Q: What does PBE+D3 give for layered LiCoO2 in R-3m?
A: The unit cell volume (hexagonal axes) is 95.40 Å³ and the number of atoms in the cell is 12.

Task: estimate the HSEsol result for orthorhombic platinum silicide in Pnma, #62.
Answer: unit cell volume 117.3 Å³ and number of atoms in the cell 8

Q: What does r²SCAN+rVV10 give for Ga₃Br₅ in P1, #1?
A: The unit cell volume is 508.0 Å³, the number of formula units Z is 2 and the volume per atom is 31.75 Å³.

Task: estimate the SevenNet-l3i5 (machine-learned potential) result for alpha-cristobalite silicon dioxide in P4₁2₁2, #92.
Answer: unit cell volume 184.9 Å³, number of formula units Z 4 and volume per atom 15.41 Å³